Computed values

At the vdW-DF2 level, EuMnO<sub>3</sub> in Pnma, No. 62 shows a unit-cell volume of 241.8 Å³, a number of atoms in the cell of 20 and a volume per atom of 12.09 Å³.